Calculated properties

NbTiS₄ (P-3m1, trigonal); PBE+D3(BJ); unit cell volume (Z = 1): 108.4 Å³
CdAl₄SbAs₂PSe (Pm, monoclinic); HSE06 hybrid DFT; conventional cell volume (Z = 2): 490.6 Å³; volume per atom: 24.53 Å³
In₃PAsBi (Pm, monoclinic); MACE-MPA-0 (machine-learned potential); conventional cell volume (12 atoms): 381.3 Å³
Mg₆SSe₅ (C2/m, monoclinic); HSE06 hybrid DFT; unit cell volume: 478.0 Å³; number of atoms in the cell: 24; volume per atom: 19.92 Å³
Ce₃GaAlSi₄ (Amm2, orthorhombic); r2SCAN meta-GGA; unit cell volume: 383.4 Å³; number of formula units Z: 2
LaMg2Pd4Al (R-3m); r2SCAN meta-GGA; cell volume (hexagonal axes, 24 atoms): 443.0 Å³
Sc₈CuRuRh₂ (I4/mmm, tetragonal); r2SCAN meta-GGA; volume of the unit cell: 478.5 Å³; number of formula units Z: 2; volume per atom: 19.94 Å³
V₄CrIr₅ (P4/mmm, tetragonal); GGA-PBEsol; cell volume (Z = 1): 133.0 Å³
Zr₆TiV₃Ag₂ (I4mm, tetragonal); MACE-MPA-0 (machine-learned potential); cell volume V (Z = 2): 465.3 Å³
Ag4PdNiSn2 (Pm); GGA-PBEsol; unit cell volume (Z = 1): 133.3 Å³
SrPt2Al2 (P4/nmm); r²SCAN+rVV10; conventional cell volume (10 atoms): 195.3 Å³
ZnHg₅S₂Te₄ (P3m1, trigonal); PET-OMat-S (machine-learned potential); unit cell volume (Z = 1): 387.4 Å³